DFT results

Calculations on Sc2MgO4 [R3m] with PBEsol yield a unit-cell volume (hexagonal axes) of 252.9 Å³ and a number of formula units Z of 3.

With r2SCAN, we obtain for BaSr3Sn2 [Pmc2_1] a unit cell volume of 479.9 Å³, a number of atoms in the cell of 12 and a volume per atom of 39.99 Å³.

With MACE-MPA-0 (machine-learned potential), we obtain for InGaAl8N4P6 [Cm] a conventional cell volume of 680.3 Å³ and a number of formula units Z of 2.

Calculations on BiCN2F [Cmcm] with SevenNet-0 (machine-learned potential) yield a volume of the conventional unit cell (20 atoms) of 268.8 Å³.

Calculations on CaHg3 [Pm-3m] with PET-OMat-S (machine-learned potential) yield a volume of the conventional unit cell (Z = 1) of 104.8 Å³ and a volume per atom of 26.19 Å³.

Calculations on RhPt4Al5 [P4/m] with r2SCAN yield a unit cell volume of 142.1 Å³ and a number of atoms in the cell of 10.

With r2SCAN, we obtain for Ta4VMn5 [P4/mmm] a unit cell volume of 136.5 Å³ and a number of formula units Z of 1.

With HISS, we obtain for Sr4Cd3Ga [Pmm2] a conventional cell volume (Z = 1) of 279.4 Å³ and a volume per atom of 34.92 Å³.

With r2SCAN, we obtain for SiO2 [R-3] a cell volume (hexagonal axes) of 966.1 Å³ and a number of formula units Z of 18.

Calculations on Mn2Pt [P4/mmm] with r2SCAN yield a unit-cell volume (12 atoms) of 175.9 Å³.

With PBE, we obtain for Ba3DyFeS6 [R-3c] a unit cell volume (hexagonal axes, 66 atoms) of 1653 Å³.

Calculations on SrCaCd2O4 [P4/mmm] with MACE-MPA-0 (machine-learned potential) yield a cell volume V (8 atoms) of 123.5 Å³.

With r2SCAN+rVV10, we obtain for CsHf2As3 [P-3m1] a cell volume V of 151.2 Å³ and a number of formula units Z of 1.

Calculations on Fe3GeTe2 [P6_3/mmc] with r2SCAN+rVV10 yield a cell volume V (Z = 2) of 233.3 Å³.

With PBEsol, we obtain for SrAgTeCl [P4/nmm] a volume of the unit cell of 203.7 Å³ and a number of formula units Z of 2.

With PET-OMat-S (machine-learned potential), we obtain for TaRuNiCu [Pmmm] a unit cell volume of 53.96 Å³ and a number of formula units Z of 1.

With PET-OMat-S (machine-learned potential), we obtain for ZrNb4AlN6 [P3m1] a unit cell volume (Z = 1) of 129.9 Å³.

Calculations on MoSi4C5 [P3m1] with GFN1-xTB (tight binding) yield a unit cell volume of 118.6 Å³ and a number of formula units Z of 1.

Calculations on BaSrZr2O6 [Imm2] with r2SCAN yield a unit cell volume of 288.0 Å³ and a number of formula units Z of 2.

Calculations on BaCeBr6 [Cc] with r2SCAN+rVV10 yield a volume of the conventional unit cell (32 atoms) of 1198 Å³.

With PBEsol, we obtain for Os4Li3Si3 [C2/m] a unit cell volume of 242.2 Å³, a number of formula units Z of 2 and a volume per atom of 12.11 Å³.

With MS0, we obtain for HgTlInPbBr4 [Cm] a cell volume of 553.2 Å³, a number of atoms in the cell of 16 and a volume per atom of 34.58 Å³.

Calculations on In4Al2PSb5 [P3m1] with PET-OMAD-S (machine-learned potential) yield a cell volume V (Z = 1) of 372.4 Å³.

Calculations on Ge3SbTe4I [P3m1] with r2SCAN+rVV10 yield a unit cell volume of 272.3 Å³ and a number of formula units Z of 1.

With rVV10, we obtain for C6H2Cl4 [P2_1/c] a conventional cell volume (24 atoms) of 372.1 Å³.

Calculations on Nb3Zn2 [I4/mmm] with PBEsol yield a conventional cell volume (Z = 2) of 163.4 Å³ and a volume per atom of 16.34 Å³.

Calculations on Ge2SnTiO6 [P4/mmm] with PBEsol yield a conventional cell volume of 121.2 Å³ and a number of atoms in the cell of 10.

Calculations on W2Se [C2/m] with GFN1-xTB (tight binding) yield a volume of the unit cell (Z = 8) of 453.1 Å³.

Calculations on rhombohedral Bi [R-3m] with MACE-MPA-0 (machine-learned potential) yield a unit cell volume (hexagonal axes) of 221.8 Å³, a number of atoms in the cell of 6 and a volume per atom of 36.97 Å³.

Calculations on Sc3RuIr2Pb3 [P-62m] with PET-OMAD-S (machine-learned potential) yield a cell volume of 170.4 Å³ and a number of formula units Z of 1.

With MACE-MPA-0 (machine-learned potential), we obtain for KNaH2O2 [Pm] a cell volume V of 91.39 Å³, a number of formula units Z of 1 and a volume per atom of 15.23 Å³.

With AM05, we obtain for AlZnSn [P6_3mc] a volume of the conventional unit cell (Z = 2) of 124.8 Å³ and a volume per atom of 20.79 Å³.